DFT results

With r²SCAN with HSE06 band edges, we obtain for an Al vacancy (V_Al) in Ca₂Al₂Sn₂O₉ [Pbcn] (in the growth that favours it most) (remark: further charges may be stable) a formation energy (E_F = E_g/2) of 5.60 eV.

With r²SCAN with HSE06 band edges, we obtain for Rh at the C position (Rh_C) in 4H-SiC (site 2a at 0 0 0.19, in the growth that favours it most) a formation energy (E_F = E_g/2) of 4.72 eV.

With r²SCAN+rVV10 with HSE06 band edges, we obtain for a Mg atom occupying a Sm lattice site in Sm3Au3Bi4 [I-43d, cubic] (defect formation energy minimized over growth conditions) a formation energy (E_F = E_g/2) of 0.94 eV.

With r²SCAN+rVV10 with HSE06 band edges, we obtain for a Te vacancy (V_Te) in MgZnTe₂ [P4̄m2] (in the growth that favours it most) (remark: further charges may be stable) a formation energy (E_F = E_g/2) of 2.49 eV.

With r²SCAN with HSE06 band edges, we obtain for F on O's site in SrTe3O8 [P42/m] (site 8k at 0.19 0.59 0.19, in the growth that favours it most) a formation energy (E_F = E_g/2) of 0.55 eV.

With r²SCAN+rVV10 with HSE06 band edges, we obtain for a H vacancy (V_H) in C₁₁H₁₃ClN₂O₂ [P2₁] (site 2a at 0.18 0.02 0.57, in equilibrium with the phases into which the crystal would decompose) a formation energy (E_F = E_g/2) of 1.33 eV.

Calculations on a Sn self-interstitial (Snᵢ) in SrSnS₃ [Pnma] (in the growth that favours it most) with r²SCAN with HSE06 band edges (remark: further charges may be stable) yield a formation energy (E_F = E_g/2) of 2.42 eV.

With r²SCAN+rVV10 with HSE06 band edges, we obtain for Br at the Te position (Br_Te) in InSiTe₃ [C2/m] (site 8j at 0.24 0.17 0.74, in the growth that favours it most) (remark: further charges may be stable) a formation energy (E_F = E_g/2) of 0.20 eV.

With r²SCAN with HSE06 band edges, we obtain for Ce at the Ga position (Ce_Ga) in CuAu-ordered Ga₂AsP (in the growth that favours it most) a formation energy (E_F = E_g/2) of 2.87 eV.

With r²SCAN+rVV10 with HSE06 band edges, we obtain for a Sb self-interstitial (Sbᵢ) in Al₄SbAs₃ [P4̄3m] (in the growth that favours it most) (remark: further charges may be stable) a formation energy (E_F = E_g/2) of 3.74 eV.

With r²SCAN+rVV10 with HSE06 band edges, we obtain for P at the S position (P_S) in KCuS [Pnma] (in the growth that favours it most) a formation energy (E_F = E_g/2) of 1.74 eV.

Calculations on Li at the Sr position (Li_Sr) in SrAu₂O₄ [I4₁/a] (in equilibrium with the phases into which the crystal would decompose) with r²SCAN with HSE06 band edges (remark: further charges may be stable) yield a formation energy (E_F = E_g/2) of 2.40 eV.

Calculations on C on As's site in skutterudite CoAs3 [Im-3] (in the growth that favours it most) with r²SCAN with HSE06 band edges yield a formation energy (E_F = E_g/2) of 3.20 eV.

Calculations on Mo at the In position (Mo_In) in bixbyite In₂O₃ (site 24d at 0.28 0 0.25, in the growth that favours it most) with r²SCAN with HSE06 band edges (remark: further charges may be stable) yield a formation energy (E_F = E_g/2) of -2.72 eV.

Calculations on interstitial Te in Sc3GaTe6 [Cmc21] (in the growth that favours it most) with r²SCAN+rVV10 with HSE06 band edges (remark: further charges may be stable) yield a formation energy (E_F = E_g/2) of 1.68 eV.

Calculations on a P self-interstitial (Pᵢ) in InAl₃P₄ [P4̄3m] (in the growth that favours it most) with r²SCAN with HSE06 band edges (remark: further charges may be stable) yield a formation energy (E_F = E_g/2) of 2.88 eV.

With r²SCAN+rVV10 with HSE06 band edges, we obtain for a Ga self-interstitial (Gaᵢ) in BaGa₂Se₄ [Cccm] (in the growth that favours it most) (remark: further charges may be stable) a formation energy (E_F = E_g/2) of 0.54 eV.

Calculations on Eu at the Zn position (Eu_Zn) in calcite-type ZnCO₃ (in the growth that favours it most) with r²SCAN with HSE06 band edges yield a formation energy (E_F = E_g/2) of 1.27 eV.

With r²SCAN with HSE06 band edges, we obtain for a Zn vacancy (V_Zn) in ZnZrNb₂O₈ [P2] (in the growth that favours it most) a formation energy (E_F = E_g/2) of 1.46 eV.

Calculations on a N-on-O antisite defect (N_O) in TaON [C2/m] (site 4i at 0.36 0 0.79, in the growth that favours it most) with r²SCAN with HSE06 band edges yield a formation energy (E_F = E_g/2) of 1.24 eV.

Calculations on N at the O position (N_O) in AgMoO₂(PO₄) [P2₁/c] (site 4e at 0.04 0.16 0.76, in the growth that favours it most) with r²SCAN with HSE06 band edges yield a formation energy (E_F = E_g/2) of 3.33 eV.

With r²SCAN+rVV10 with HSE06 band edges, we obtain for a Ga vacancy (V_Ga) in GaAlSb₂ [I4̄2d] (in the growth that favours it most) (remark: further charges may be stable) a formation energy (E_F = E_g/2) of 1.78 eV.

Calculations on C at the N position (C_N) in Y₃ONS₂ [C2/m] (in the growth that favours it most) with r²SCAN with HSE06 band edges yield a formation energy (E_F = E_g/2) of 2.27 eV.

Calculations on Si at the Se position (Si_Se) in 2H-WSe₂ [P6₃/mmc] (in the growth that favours it most) with r²SCAN+rVV10 with HSE06 band edges yield a formation energy (E_F = E_g/2) of 2.42 eV.

With r²SCAN with HSE06 band edges, we obtain for a S vacancy (V_S) in B1 CaS (in the growth that favours it most) (remark: further charges may be stable) a formation energy (E_F = E_g/2) of -0.63 eV.

Calculations on H in an interstitial position (Hᵢ) in Sc₃In₃ZrSe₈ [R3̄m] (in the growth that favours it most) with r²SCAN+rVV10 with HSE06 band edges yield a formation energy (E_F = E_g/2) of 1.27 eV.

With r²SCAN+rVV10 with HSE06 band edges, we obtain for Tb on Cd's site in CdZnTe2 [P-4m2] (in the growth that favours it most) a formation energy (E_F = E_g/2) of 1.24 eV.

Calculations on an Ag vacancy (V_Ag) in Ag₂BeSiS₄ [I4̄] (site 2c at 0 0.5 0.25, in the growth that favours it most) with r²SCAN with HSE06 band edges yield a formation energy (E_F = E_g/2) of -0.29 eV.

With r²SCAN+rVV10 with HSE06 band edges, we obtain for interstitial H in HgGa4As4Se [R3m] (in the growth that favours it most) (remark: further charges may be stable) a formation energy (E_F = E_g/2) of 1.43 eV.

Calculations on a Te vacancy (V_Te) in HgCdTe₂ [P4̄m2] (in the growth that favours it most) with r²SCAN+rVV10 with HSE06 band edges (remark: further charges may be stable) yield a formation energy (E_F = E_g/2) of 1.40 eV.

With r²SCAN with HSE06 band edges, we obtain for a S-on-Bi antisite defect (S_Bi) in wittichenite BiCu₃S₃ (in the growth that favours it most) (remark: further charges may be stable) a formation energy (E_F = E_g/2) of 2.15 eV.

Calculations on interstitial N in Hf2N2S [Immm] (in the growth that favours it most) with r²SCAN with HSE06 band edges yield a formation energy (E_F = E_g/2) of 3.00 eV.